Computed values

Task: estimate the SG4 result for Pt2BaSb2 [No. 139].
Answer: unit cell volume (Z = 2) 243.8 Å³